Simulation summary

formula & space group & theory & energy above hull (E_hull) [meV atom⁻¹] & E_coh [eV per atom] & density [g/cm3] & DFT+SOC formation energy [eV per atom] \\
\hline
Li4PbPtO6 & C2 & DFT (r2SCAN) & 0.0 & 4.21 & 7.13 & -1.540 \\